crystal  space group  theory  result
ScNd2Si2  P4/mbm  DFT-r2SCAN  unscreened plasma energy of the conduction electrons 2.27 eV; unscreened plasma energy (minimum over polarisation directions) 2.14 eV; lowest-energy plasmon 14.22 eV; total solar absorptance of an opaque surface 51 %; daylight transmission at 10 nm thickness 28 %; spectral width of the hyperbolic regime 0.00 eV
YRbFr2Br6  Fm-3m  r2SCAN+rVV10  average volume per atom 42.0 Å³/atom